Computed values

1. barium tin arsenide Ba3SnAs4 [Pnma]: r2SCAN+rVV10 nearest neighbours (As–As) 2.48 Å, nearest neighbours (Sn–As) 2.56 Å, nearest neighbours (Ba–As) 3.17 Å
2. intermetallic TaCrPt14 [P4/mmm]: DFT (r2SCAN) nearest neighbours (Cr–Pt) 2.74 Å, nearest neighbours (Pt–Pt) 2.74 Å, nearest neighbours (Ta–Pt) 2.74 Å
3. CaZnSn [P63/mmc]: DFT (r2SCAN) nearest neighbours (Zn–Sn) 2.62 Å, nearest neighbours (Ca–Zn) 3.36 Å
4. Ca2CuO2Br2 [I4/mmm]: r2SCAN+rVV10 nearest neighbours (Cu–O) 1.92 Å, nearest neighbours (Ca–O) 2.47 Å, nearest neighbours (Cu–Br) 2.95 Å